First-principles data

We ran PBEsol+DMFT on RuCo2NiRhAl5 (Amm2) and found that its electronic heat capacity coefficient γ is 12.70 mJ/(mol K²). When VRh2Ga (Fm-3m) is calculated with PBEsol+DMFT, the electronic heat capacity coefficient γ is 33.088 mJ/(mol K²). When V12Mo2SiGe (Fm-3) is calculated with PBEsol+DMFT, the electronic heat capacity coefficient γ is 33.28 mJ/(mol K²). We ran PBEsol+DMFT on TiTa3Si2 (Fmm2) and found that its electronic heat capacity coefficient γ is 9.492 mJ/(mol K²). When CrB-type nickel monoboride (NiB) is calculated with PBEsol+DMFT, the electronic heat capacity coefficient γ is 1.440 mJ/(mol K²). When the (110) surface of CoNiSi (Pnma) (4.4 Å film) is calculated with PBEsol+DMFT, the electronic heat capacity coefficient γ is 16.653 mJ/(mol K²). When VCo2Ga (P4/mmm) (P4/mmm order with 33% unlike pairs) is calculated with PBEsol+DMFT, the electronic heat capacity coefficient γ is 35.584 mJ/(mol K²). When TiMoGe2Si2 (Amm2) is calculated with PBEsol+DMFT, the electronic heat capacity coefficient γ is 6.276 mJ/(mol K²). We ran PBEsol+DMFT on Co4Ni3Ga (I4/mmm) and found that its electronic heat capacity coefficient γ is 109.36 mJ/(mol K²). When V3Mo3Sb2 (R32) is calculated with PBEsol+DMFT, the electronic heat capacity coefficient γ is 15.928 mJ/(mol K²). We ran PBEsol+DMFT on MoPt2Au2 (P-3m1) and found that its electronic heat capacity coefficient γ is 11.605 mJ/(mol K²). When TiNbSn2As2 (P4mm) is calculated with PBEsol+DMFT, the electronic heat capacity coefficient γ is 4.146 mJ/(mol K²). When MgZrPd2 (P4/mmm) is calculated with PBEsol+DMFT, the electronic heat capacity coefficient γ is 6.620 mJ/(mol K²). We ran PBEsol+DMFT on VTe2 (R3m) and found that its electronic heat capacity coefficient γ is 19.323 mJ/(mol K²). When Ni5In3 (Cmmm) is calculated with PBEsol+DMFT, the electronic heat capacity coefficient γ is 17.952 mJ/(mol K²). We ran PBEsol+DMFT on ZrCrP (Pnma) and found that its electronic heat capacity coefficient γ is 27.285 mJ/(mol K²).